compound  symmetry  case  functional  remark  result  experimental value
triclinic C10H14B2Cl4N2O4Pt  P-1, triclinic  -  r2SCAN+rVV10  -  mean Bader effective charge Q_B of Cl -0.53 e  -
FePt5P  P4/mmm  -  DFT (r2SCAN)  -  bulk modulus 241 GPa  -
trigonal Ca2Bi2Se5  P-3m1, trigonal  -  HSE06 + SOC  -  ratio of a-axis electrical conductivity to relaxation time at 600 K without doping 0.0030 ×10¹⁸ per Ω m s; ratio of a-axis electrical conductivity to relaxation time at 900 K without doping 0.054 ×10¹⁸ per Ω m s; undoped electrical conductivity over relaxation time along the c axis at 600 K 0.00060 ×10¹⁸ per Ω m s; undoped electrical conductivity over relaxation time along the c axis at 900 K 0.0070 ×10¹⁸ per Ω m s  -
MgIn2VO6  P1  at 600 K  r2SCAN+U  -  κ_L,a 3.9 W m⁻¹ K⁻¹; lattice thermal conductivity along [010] 3.8 W m⁻¹ K⁻¹; κ_L along c 3.7 W m⁻¹ K⁻¹  -
tetragonal Fr4HfS4  I-42m, tetragonal  -  r2SCAN+rVV10  -  ab-plane effective electron mass 0.38 m0; effective electron mass in the c direction 0.41 m0  -
rhombohedral VSiO2  R-3m, rhombohedral  -  hybrid DFT (HSE06)  doubtful: the run may have ended in a false, metastable or unconverged electronic or spin state  E_f -1.66 eV per atom  -
monoclinic Sr2Bi2O2S3  C2/m, monoclinic  V_O defect, at the allowed chemical potentials that minimize its formation energy  r2SCAN with HSE06 band edges  -  formation energy E_f of the defect with charge +2 for a Fermi level at the top of the valence band -0.47 eV; formation energy E_f of the defect with charge +1 for a Fermi level at the top of the valence band 0.61 eV  -
tetragonal Ca2InSn2  P4/mbm, tetragonal  -  DFT (r2SCAN)  -  density of states at the Fermi level 0.44 per eV per atom  -
Na3MnH6  R-3  -  DFT-LDA  -  largest atomic spin magnetic moment 2.349 μB  -
α-Zn2V2O7  -  Zn_i defect  r2SCAN with HSE06 band edges  further charges may be stable  FWHM at 300 K of the luminescence from hole capture by a centre of charge +1 0.60 eV  -
Cd3Mg4SSe6  Cm  -  CAM-B3LYP  -  calculated direct gap E_g,dir 5.339 eV  -
cubic PbSe  I-43m, cubic  -  DFT (r2SCAN)  doubtful: two programs disagree under PBEsol  R at 589 nm 17.75 %; refractive index at a wavelength of 589 nm 2.456; optical extinction coefficient at a wavelength of 589 nm 0.000  PbSe (NaCl-type, Fm-3m): refractive index = 4.54 (at 6000 nm)
monoclinic MoOBr2I2  C2/m, monoclinic  -  r2SCAN+rVV10  -  cell parameter a 13.15 Å; unit-cell parameter b 3.747 Å; cell parameter along the c axis 9.148 Å; density 5.236 g cm⁻³; average nearest-neighbor distance 2.354 Å; conventional unit-cell parameter β 132.3 °  -
monoclinic Na2BeSiO4  P2_1/c, monoclinic  V_Na defect, 4e site, x = 0.26, y = 0.68, z = 0.14, in the growth limit that most favours the defect  r2SCAN with HSE06 band edges  further charges may be stable  formation energy with the Fermi level at midgap 0.09 eV  -
cubic SrAg5  F-43m, cubic  at the lattice parameters of LaAg5  DFT (r2SCAN)  -  resistivity ρ at 300 K 17.9 μΩ-cm  -
monoclinic Mg8Pt2Ga  C2/m, monoclinic  -  DFT (r2SCAN)  -  Pt 5d PDOS at E_F (states/eV/Pt atom) 0.11; Ga 4s PDOS at E_F (states/eV/Ga atom) 0.047; Ga 4p PDOS at E_F (states/eV/Ga atom) 0.52  -
monoclinic CdNpO2(TeO3)2  C2/m, monoclinic  -  hybrid DFT (HSE06)  -  calculated bandgap 3.34 eV  -
AuW/amorphous ZrO2 stack  -  -  DFT (r2SCAN)  a learned potential made the glass; this method failed a lab check: effective work function on HfO₂  effective gate work function φ_m,eff 4.43 eV  -
thorite (ThSiO4)  -  temperature: 300 K  DFT (r2SCAN)  -  median mean free path of heat-carrying phonons 92 nm; median v_g of heat-carrying phonons 3.1 km/s; median heat-carrier lifetime 26 ps  -
orthorhombic K2GdF5  Pnma, orthorhombic  -  DFT (r2SCAN)  -  magnitude of e²qQ/h at the Gd site 329 MHz; highest zero-field quadrupole resonance frequency of the Gd nuclei 171 MHz  -
BiNiO3  P-1  -  r2SCAN+U  -  single-axis rms displacement u_rms (Bi, 0 K) 0.029 Å; single-axis rms displacement u_rms (Ni, 0 K) 0.039 Å; single-axis rms displacement u_rms (O, 0 K) 0.056 Å  -
cubic ScS(100) on cubic LaH2(110)  -  -  r2SCAN+rVV10  -  work of separation 0.90 J/m2; smallest cross-interface atomic separation 2.15 Å; work function of ScS minus that of LaH2 1.06 eV  -
Ge3SbSe6  P21/m  (10-2) surface, ending in Se over SbSe2  r2SCAN+rVV10  -  WF 4.97 eV  -
tetragonal LaOF  -  O_F defect  hybrid DFT (HSE06)  further charges may be stable  (-/0) defect level above the top of the valence band 1.04 eV; (-/0) defect level below the bottom of the conduction band 5.33 eV  -
CdI2-type HfSe2  -  -  DFT (r2SCAN)  -  Fröhlich polaron binding energy E_p (hole) 30 meV; Fröhlich binding energy for electrons 31 meV  -
monoclinic Na2Ga2Te3S  C2, monoclinic  -  r2SCAN+rVV10  -  energy above the convex hull 22 meV/atom; atomisation energy per atom 3.15 eV per atom; density 4.18 g cm⁻³; E_form (SOC) -0.784 eV per atom  -
orthorhombic EuMn2GeN  Cmcm, orthorhombic  -  DFT (r2SCAN)  -  Eu 5d PDOS at E_F (states/eV/Eu atom) 0.10; Eu 4f PDOS at E_F (states/eV/Eu atom) 1.76; Mn 3d PDOS at E_F (states/eV/Mn atom) 0.28; Ge 4s PDOS at E_F (states/eV/Ge atom) 0.021; Ge 4p PDOS at E_F (states/eV/Ge atom) 0.19; N 2p PDOS at E_F (states/eV/N atom) 0.12  -
monoclinic InCr2F6  C2, monoclinic  temperature: 300 K  r2SCAN+U  -  κ_L,a 0.95 W m⁻¹ K⁻¹; lattice thermal conductivity along [010] 0.97 W m⁻¹ K⁻¹; κ_L along c 0.46 W m⁻¹ K⁻¹  -
triclinic Cr5(PO4)4  P-1, triclinic  -  r2SCAN+U  -  atomic volume 12.0 Å³ per atom  -
monoclinic VSF3  P2_1/c, monoclinic  -  r2SCAN+U  -  density of states effective mass for electrons 14 m0; effective density of states in the conduction band at 300 K 1.3e+21 cm^-3; energy offset of the next same-spin conduction band 0.00 eV; effective mass of holes 39 m0; density of states effective mass of holes 28 m0; valence band effective density of states N_v at 300 K 3.7e+21 cm^-3  -
monoclinic InGaTeS  Cm, monoclinic  Cm-type order, 50% pairs of dissimilar atoms  HSE06+D3  -  calculated bandgap 0.95 eV  -
orthorhombic Y2Pt3Al5  Cmc2_1, orthorhombic  -  DFT (r2SCAN)  -  E_f -1.09 eV per atom  -